DFT results

According to r2SCAN+rVV10, RbLiSnSb2 (space group I-4m2) has a permittivity at 633 nm (ε1) of 12 and a permittivity at 633 nm (ε2) of 4.2. At the r2SCAN+rVV10 level, BaBiF6 (space group R-3m) (at 2 GPa) shows a density of states within about 0.2 eV of the Fermi level of 0.433 states/eV per atom. At the r²SCAN level, cubic Ca6Sb2ON (space group #225) shows a field gradient Vzz (N) of 0.00 ×10²¹ V/m². According to r2SCAN with HSE06 band edges, Ba vacancy in BaZn2(PO4)2 (space group P21/c) (remark: further charges may be stable) has an emission width at 300 K (electron capture at charge -1) of 0.79 eV. According to r²SCAN, trigonal Na2KH3 (space group #164) has a r2SCAN gap without the coupling of 3.98 eV. According to r²SCAN, cubic Cr4MnZnS8 (space group #216) has a mean electron mass of 0.37 electron masses. At the r2SCAN+rVV10 level, orthorhombic Ga12RuFe3 (space group #38) shows an energy of formation of -0.18 eV per atom. According to r2SCAN+U+rVV10, monoclinic VTiInCl6 (space group #15) has a nearest neighbours (Ti–Cl) of 2.43 Å, a nearest neighbours (V–Cl) of 2.48 Å and a nearest neighbours (In–Cl) of 3.09 Å. At the r2SCAN+rVV10 level, amorphous Si-Zr-O-N (cation ratio Si:Zr = 95:5, N/(N+O) = 0.95) (remark: a learned potential made the glass) shows a Cahill-Pohl minimum thermal conductivity at 300 K of 1.5 W/(m K), a Cahill-Pohl minimum thermal conductivity at high temperature of 2.3 W/(m K), a longitudinal speed of sound of 9.48 km/s and a transverse speed of sound of 5.45 km/s. According to GGA-PBEsol, the point defect Pd_Cu (q = 0) in tetragonal CuPdHf4 (space group #123) (54-atom supercell) has a density of states within about 0.4 eV of the Fermi level of 0.640 states/eV per atom. According to GGA-PBEsol, A15 AuNb3 has a Poisson's ratio (Hill average) of 0.346, a longitudinal speed of sound in a polycrystal of 5.071 km/s, a transverse speed of sound in a polycrystal of 2.463 km/s and an elastic Debye temperature of 318.4 K. As measured, AuNb3 (Pm-3n) has a Debye temperature of 280 K (A15, calorimetric). According to HSE, tetragonal TaNiO4 (space group #109) has a calculated least direct gap of 2.38 eV, a density of 7.88 g/cm³ and an energy above competing phases of 134 meV/atom. According to r2SCAN+rVV10 shifted to the HSE06 gap, trigonal Bi2Rb2CsBr9 (space group #164) has a refractive index at 589 nm (across c) of 2.19 and a refractive index at 589 nm (along c) of 2.21. At the r²SCAN level, trigonal AuAgF6 (space group #149) shows an electron mass (in the ab plane) of 1.5 m_e and an electron mass (along c) of 1.8 m_e. According to r2SCAN+rVV10 with HSE06 band edges, the SrP(10-10) [P-62m]/TaON(111) [P2_1/c] heterointerface has a valence offset (film less substrate) of 2.02 eV and a conduction offset (film less substrate) of 0.0751 eV. According to GGA-PBEsol, tetragonal In4As2PSb (space group #82) ((001) biaxial strain, ε = +2%) has an energy relative to the unstrained cell of 4.811 meV/atom and a mean in-plane stress, positive in tension of 1.326 GPa. According to r²SCAN, cubic CuPdRuGe (space group #216) has an absorption of a small sphere in water (400 to 700 nm) of 15 μm²/μm³ and an absorption of a small sphere in water (700 to 1350 nm) of 5.8 μm²/μm³. At the HSE06 with spin–orbit coupling level, monoclinic Cd2Ba2As3 (space group #12) shows a undoped conductivity over relaxation time (600 K) of 0.011 ×10¹⁸ per Ω m s and a undoped conductivity over relaxation time (900 K) of 0.15 ×10¹⁸ per Ω m s. According to r²SCAN, cubic HfCa6O8 (space group #225) has a calculated least direct gap of 4.70 eV and a calculated band gap with spin-orbit coupling of 4.66 eV. According to LDA, orthorhombic NbHf3CN2 (space group #44) has a density of states within about 0.2 eV of the Fermi level of 0.444 states/eV per atom. At the r2SCAN+rVV10 level, triclinic C12H12N2O5S (space group #2) shows an energy above hull of 194 meV/atom, a cohesive energy of 4.97 eV/atom and a density of 1.66 g/cm³. According to r²SCAN, monoclinic ZrLaBa2O6 (space group #12) has a Curie temperature of 114 K, a mean field temperature of 155 K, a Curie Weiss temperature of 155 K and a magnon bandwidth of 715 meV. According to r2SCAN+D3(BJ), InGaSSe (space group R3m) (-1% biaxial strain in the (0001) plane) has a lattice constant a of 3.750 Å, a lattice constant c of 24.48 Å, a density of 4.939 g/cm³, a mean distance to the nearest neighbour of 2.484 Å, a shortest distance from Se to its first shell of neighbours of 2.586 Å and a longest distance from Se to its first shell of neighbours of 2.586 Å. At the vdW-DF3-opt1 level, cubic SnIrHf (space group #216) (remark: without LO-TO splitting) shows a top optical phonon of 157 cm⁻¹. According to r²SCAN, the monoclinic CoFeSi2(10-1) surface (space group #4) has a work function of 4.99 eV. At the HISS level, InGa3SbAs3 (space group Pm) shows a calculated smallest direct gap of 0.983 eV. At the r2SCAN+rVV10 level, orthorhombic AsSe (space group #51) shows a resistivity times mean free path along worst axis of 959 ×10⁻¹⁶ Ω m². According to r2SCAN+rVV10, Bi2O2S(110) [Pnnm] grown on Ge2Sb2Te5(0001) [P-3m1] has a work of separation of 0.29 J/m², a shortest distance across of 3.30 Å and an interface dipole of -0.02 eV. According to r2SCAN with spin–orbit coupling, orthorhombic Sn2Pt2NbSc (space group #31) (remark: The undoped crystal's own electrons and holes change the coefficient by 10 μV/K or more up to 10¹⁸ per cm³ at 600 K and up to 10¹⁹ at 900 K, and the second set's often at heavier doping and lower temperature too. Those values, of which some even have their sign reversed, hang on the gap, and on giving electrons and holes the same relaxation time. HSE06 gives these bands a gap of 0.88 eV) has a undoped Seebeck coefficient (300 K) of -114 μV/K, a undoped Seebeck coefficient (600 K) of -57 μV/K and a undoped Seebeck coefficient (900 K) of -42 μV/K. According to r²SCAN, triclinic C24H20Cl2N4 (space group #2) has a r2SCAN gap without the coupling of 2.54 eV. At the r2SCAN+D3(BJ) level, orthorhombic TiS3 (space group #63) ((010) biaxial strain, ε = -0.75%) shows a lowest optical phonon at the zone centre (negative if imaginary) of 68.17 cm⁻¹. According to r2SCAN+rVV10, rhombohedral Cr2Te2Se (space group #166) has a layer electron affinity of 4.54 eV, a layer thickness between outermost nuclei of 6.13 Å, a layer strain when freed of -0.3 %, a layer spacing in the crystal of 9.48 Å and a shortest contact between layers of 4.02 Å.